| crystal | space group | method | MLIP-relaxed volume (no DFT relaxation) [A^3/atom] | ΔEf with both energy and relaxation from an ML potential instead of DFT [eV atom⁻¹] | MLIP energy above competing phases (MLIP-relaxed structure, no DFT relaxation) [meV per atom] |
|---|---|---|---|---|---|
| Ba2Bi6Te3 | C2/m, No. 12 | a learned potential, on a structure that the potential relaxed and DFT didn't | 38.19 | -0.715 | 80 |
| Li3BiO4 | C2/m, No. 12 | a learned potential, on a structure that the potential relaxed and DFT didn't | 9.99 | -1.691 | 21 |